DFT results

Compound	Space group	Theory	Remark	Result
Mn<sub>2</sub>CrGaO<sub>6</sub>	R3	PBEsol	another spin order may be lower	total spin moment 5.0 μB/formula unit
LaFeO3	Imma	LDA	other calculations of this phase find no net moment	magnetic moment 3.14 μB per formula unit
BiVSe<sub>4</sub>	P-6m2	HSE06	another spin order may be lower	magnetic moment 0.99 μB per formula unit
α-ZrNBr	-	r2SCAN	-	magnetic moment per formula unit 0.00 μB
DyPtPb	F-43m	PBEsol+SOC	not the ground state	magnetic moment per formula unit 4.87 μB
V<sub>2</sub>Mo<sub>2</sub>O<sub>11</sub>	Pmn2<sub>1</sub>	r2SCAN	-	total spin moment 0.00 μB/formula unit
ZnInSbTe	R-3m	r2SCAN+rVV10	-	total spin moment per formula unit 0.00 μB
Mg6FeCoC8	P-1	HSE06	another spin order may be lower	magnetic moment 2.97 μB/formula unit
Pd<sub>2</sub>S	Imma	r2SCAN+rVV10	-	magnetic moment 0.00 μB/formula unit
TiIrBe2	Fm-3m	r2SCAN	-	total spin moment per formula unit 0.00 μB
InNb<sub>6</sub>S<sub>8</sub>	P-6	r2SCAN	-	net magnetic moment 0.00 μB/formula unit
LiNiI4	P2/m	LDA	another spin order may be lower	M<sub>tot</sub> 0.78 μB per formula unit